Computed values

We ran HSE06 on OsRa2O4 (space group I4/mmm, no. 139) and found that its magnitude of the largest Os magnetic moment within atomic spheres is 0.96 Bohr magnetons and its magnitude of the largest O magnetic moment within atomic spheres is 0.17 Bohr magnetons. We ran HSE06 on CuSe3O9 (space group Cc, no. 9) and found that its magnitude of the largest Cu magnetic moment within atomic spheres is 0.78 Bohr magnetons. When Nb2BaF11 (space group Ibam, no. 72) is calculated with HSE06, the magnitude of the largest Nb magnetic moment within atomic spheres is 0.24 Bohr magnetons. When PbCrO3 (space group Pm-3m) is calculated with HSE06, the magnitude of the largest Cr magnetic moment within atomic spheres is 2.06 Bohr magnetons and the magnitude of the largest O magnetic moment within atomic spheres is 0.13 Bohr magnetons. Measurements on it find an ordered moment of 2.1 μB (cubic perovskite, for Cr).